DFT results

[r2SCAN] PtAgBi6 (R-3) (remark: doubtful): density of states within about 0.4 eV of the Fermi level = 0.454 states/eV per atom
[HSE06 + SOC] junction between InAs0.1875P0.4375Sb0.375 and AlAs0.1875P0.0625Sb0.75, pseudomorphic on GaSb(001): electron barrier from the first layer into the second = 0.818 eV, hole barrier from the first layer into the second = 0.139 eV, calculated first layer's gap = 0.389 eV, calculated second layer's gap = 1.345 eV
[r2SCAN+rVV10] amorphous In66Si22Ge12 oxide (remark: a learned potential made the glass): Cahill-Pohl minimum thermal conductivity at 300 K = 0.89 W/(m K), Cahill-Pohl minimum thermal conductivity at high temperature = 0.99 W/(m K), longitudinal speed of sound = 4.89 km/s, transverse speed of sound = 2.50 km/s
[r2SCAN] Fe3RhO6 (R3): self-consistent anisotropy field in r2SCAN = 3.0 T, self-consistent magnetic hardness κ in r2SCAN = 1.63, self-consistent bound on the energy product in r2SCAN = 64 kJ/m³, magnetisation μ0M in r2SCAN = 0.57 T